Simulation summary

When SrZr(PO$_{4}$)$_{2}$ in P$\bar{1}$, triclinic (T = 300 K) is calculated with r²SCAN, the cubic anharmonicity of the forces at classical thermal amplitudes as a percentage of the harmonic term is 13, the percent 4-phonon contribution to τ⁻¹ of heat-carrying phonons is 13 and the coherence contribution to lattice thermal conductivity in percent is 21.